DFT results

We ran DFT-r2SCAN on Rh2Ni7Y3 in R-3m and found that its smallest nickel–nickel separation d_min is 2.49 Å, its closest Ni–Rh contact distance is 2.52 Å, its closest Y–Ni contact distance is 2.83 Å and its closest Y–Rh contact distance is 2.88 Å.

We ran r2SCAN+rVV10 on C6H10Br2Cl2CuN8 in P21/c and found that its closest C–H contact distance is 1.08 Å, its smallest nitrogen–nitrogen separation d_min is 1.28 Å, its closest C–N contact distance is 1.32 Å, its closest C–Cl contact distance is 1.79 Å, its closest Cu–N contact distance is 1.96 Å and its closest Cu–Br contact distance is 2.47 Å.

When NbCuF6 in P-31c is calculated with DFT-r2SCAN, the closest Nb–F contact distance is 1.92 Å and the closest Cu–F contact distance is 2.14 Å.

When HgCeCsTe3 in Cmcm is calculated with r2SCAN+rVV10, the closest Hg–Te contact distance is 2.80 Å, the closest Ce–Te contact distance is 3.20 Å and the closest Cs–Te contact distance is 3.81 Å.

When TlP15 in P-1 is calculated with r2SCAN+rVV10, the smallest phosphorus–phosphorus separation d_min is 2.15 Å and the closest Tl–P contact distance is 3.23 Å.

When GaZnMn6N2 in Fm-3m is calculated with DFT-r2SCAN, the closest Mn–N contact distance is 1.97 Å, the closest Mn–Ga contact distance is 2.78 Å and the closest Mn–Zn contact distance is 2.78 Å.

We ran DFT-r2SCAN on Na2PbZnF8 in Cmmm and found that its closest Zn–F contact distance is 1.85 Å, its closest Pb–F contact distance is 2.05 Å and its closest Na–F contact distance is 2.23 Å.

We ran DFT-r2SCAN on Ni7Ga2Ge2 in P-6m2 and found that its closest Ni–Ga contact distance is 2.28 Å, its closest Ni–Ge contact distance is 2.28 Å and its smallest nickel–nickel separation d_min is 2.45 Å.

When Cu3TcBr2F6 in C2/m is calculated with DFT-r2SCAN, the closest Tc–F contact distance is 1.93 Å, the closest Cu–F contact distance is 1.97 Å and the closest Cu–Br contact distance is 2.29 Å.

We ran DFT-r2SCAN on Ni4SrSb2 in R-3m and found that its smallest nickel–nickel separation d_min is 2.42 Å, its closest Ni–Sb contact distance is 2.51 Å and its closest Sr–Sb contact distance is 3.29 Å.

When Ru2Mn in Cmcm is calculated with DFT-r2SCAN, the smallest ruthenium–ruthenium separation d_min is 2.63 Å and the closest Mn–Ru contact distance is 2.64 Å.

When SnSr2Sb4 in P-4m2 is calculated with r2SCAN+rVV10, the closest Sn–Sb contact distance is 2.85 Å, the smallest antimony–antimony separation d_min is 3.12 Å and the closest Sr–Sb contact distance is 3.41 Å.

We ran r2SCAN+U on Pu2PaF12 in C2/m and found that its closest Pa–F contact distance is 2.21 Å and its closest Pu–F contact distance is 2.24 Å.

When Ir2ZnS4 in Fd-3m is calculated with DFT-r2SCAN, the closest Ir–S contact distance is 2.37 Å and the closest Zn–S contact distance is 2.39 Å.

When RuAsTe in P21 is calculated with DFT-r2SCAN, the closest Ru–As contact distance is 2.43 Å and the closest Ru–Te contact distance is 2.57 Å.

When RhZrGe in P-62m is calculated with DFT-r2SCAN, the closest Rh–Ge contact distance is 2.58 Å and the closest Zr–Rh contact distance is 2.77 Å.